Compound; Symmetry; Method; Specific heat at constant volume at 298 K [kJ/(kg K)]
Pb2VO2F5; #2; r2SCAN meta-GGA; 0.357
Na3VO4·3H2O; #146; r2SCAN meta-GGA; 1.05
Sr2Mn(OH)6; P21/c; r2SCAN+U; 0.716
Ti(SO3)2; P21/c; r2SCAN+U; 0.742
K2Hg3Ge2S8; #5; r2SCAN+rVV10; 0.317
Ba3Nb2VO9; #164; r2SCAN+U; 0.382
CsSm2Ag3Te5; #63; r2SCAN+rVV10; 0.193
RuIrF6; #148; r2SCAN meta-GGA; 0.393
Sm3(BO3)S3; #2; r2SCAN meta-GGA; 0.326
BaVO2(PO4); #14; r2SCAN meta-GGA; 0.490
Cs2BeCrS4; #70; r2SCAN+rVV10; 0.387
K3BiO4; #2; r2SCAN meta-GGA; 0.445
CsBeCl3; #12; r2SCAN+rVV10; 0.444
silver zinc phosphate; #14; r2SCAN meta-GGA; 0.462
Al5O3N3; #25; r2SCAN meta-GGA; 0.749
BaLaZnNbO6; #1; r2SCAN meta-GGA; 0.388